r²SCAN+rVV10 run on film of InTaO4(110) on Lu2O3(110) finished: work of separation = 2.79 J/m², shortest distance across = 1.98 Å, interface dipole = 1.75 eV